[PBEsol] AgAu₂Zn (R3̄m): resistivity times mean free path, ρλ (mean over directions) = 9.473 10⁻¹⁶ Ω m², resistivity times mean free path, ρλ (in the basal plane) = 9.537 10⁻¹⁶ Ω m², resistivity times mean free path, ρλ (along c) = 9.347 10⁻¹⁶ Ω m², Poisson's ratio (Hill average) = 0.407, longitudinal speed of sound in a polycrystal = 3.517 km/s, transverse speed of sound in a polycrystal = 1.390 km/s
[PBEsol] AgCuPt (P3m1): resistivity times mean free path, ρλ (mean over directions) = 8.960 10⁻¹⁶ Ω m², resistivity times mean free path, ρλ (in the basal plane) = 7.817 10⁻¹⁶ Ω m², resistivity times mean free path, ρλ (along c) = 12.66 10⁻¹⁶ Ω m², Poisson's ratio (Hill average) = 0.344, longitudinal speed of sound in a polycrystal = 4.398 km/s, transverse speed of sound in a polycrystal = 2.145 km/s
[PBEsol] CaLaPd (I4mm): resistivity times mean free path, ρλ (mean over directions) = 15.22 10⁻¹⁶ Ω m², resistivity times mean free path, ρλ (in the basal plane) = 14.42 10⁻¹⁶ Ω m², resistivity times mean free path, ρλ (along c) = 17.12 10⁻¹⁶ Ω m², Poisson's ratio (Hill average) = 0.299, longitudinal speed of sound in a polycrystal = 3.173 km/s, transverse speed of sound in a polycrystal = 1.698 km/s
[PBEsol] BaCuIn (P6̄m2): resistivity times mean free path, ρλ (mean over directions) = 14.67 10⁻¹⁶ Ω m², resistivity times mean free path, ρλ (in the basal plane) = 15.89 10⁻¹⁶ Ω m², resistivity times mean free path, ρλ (along c) = 12.72 10⁻¹⁶ Ω m², Poisson's ratio (Hill average) = 0.364, longitudinal speed of sound in a polycrystal = 2.938 km/s, transverse speed of sound in a polycrystal = 1.359 km/s
[PBEsol] AgAuZr₂ (P4mm): resistivity times mean free path, ρλ (mean over directions) = 13.36 10⁻¹⁶ Ω m², resistivity times mean free path, ρλ (in the basal plane) = 12.29 10⁻¹⁶ Ω m², resistivity times mean free path, ρλ (along c) = 16.17 10⁻¹⁶ Ω m², Poisson's ratio (Hill average) = 0.307, longitudinal speed of sound in a polycrystal = 4.502 km/s, transverse speed of sound in a polycrystal = 2.374 km/s